Task: estimate the evGW0@r2SCAN result for LiAlO2 (space group I41/amd).
Answer: calculated minimum direct band gap 9.772 eV

Task: estimate the HSE06+SOC result for mobile holes (h⁺) in AlPSe2S2 (space group P222).
Answer: Seebeck coefficient S at T = 300 K and doping concentration 1e+18 cm⁻³ 556 uV/K, Seebeck coefficient S at T = 300 K and doping concentration 1e+19 cm⁻³ 359 uV/K, Seebeck coefficient S at T = 300 K and doping concentration 1e+20 cm⁻³ 176 uV/K and Seebeck coefficient S at T = 300 K and doping concentration 1e+21 cm⁻³ 42 uV/K

Q: What does r2SCAN meta-GGA give for Sc4BiSe2 (space group Cmcm)?
A: The interband ε_2 at 0.5 eV is 64, the interband ε_2 at 0.75 eV is 37, the interband ε_2 at 1 eV is 21, the interband ε_2 at 1.25 eV is 18, the interband ε_2 at 1.5 eV is 16 and the interband ε_2 at 2 eV is 11.

Task: estimate the SCAN+rVV10 result for a (100) film of Ca3Mg2Al7 (about 14 Å thick (on the ordered crystal's own axes), with Sn for the outermost Al) (remark: doubtful: a label or description may not fit the structure that was computed).
Answer: E_vac − E_F 3.5 eV

Task: estimate the PBEsol+SOC result for CdZr (space group P4/nmm).
Answer: density of electronic states g(E) within roughly 0.2 eV on either side of the Fermi level 0.743 states/eV per atom and mean Fermi speed 3.862 10⁵ m/s

Task: estimate the DFT (PBEsol) result for Ti4Si3Ge (space group P2/m).
Answer: formation energy per atom -0.6 eV atom⁻¹

Task: estimate the DFT (PBEsol) result for Sn3As4 (space group P-43m).
Answer: V/N 27 Å^3/atom

Q: What does PBE0 give for the Si_Sc–V_Sc complex in cubic scandium oxide (remark: the host may rearrange around Si_Sc–v_Sc(+3); the host may rearrange around Si_Sc–v_Sc(+2))?
A: The (+2/+3) charge transition level above the VBM is 0.95 eV.